{"formula": "Zr2Cr3Mn", "sg": "C2/m", "xc": "r2SCAN", "remark": "metallic, and in good metals electrons carry most of the heat", "bulk over shear modulus": 1.43, "longitudinal sound speed [km/s]": 5.24, "transverse sound speed [km/s]": 3.15, "mean sound speed [km/s]": 3.49, "Debye temperature [K]": 407, "minimum lattice thermal conductivity [W/(m K)]": 0.99}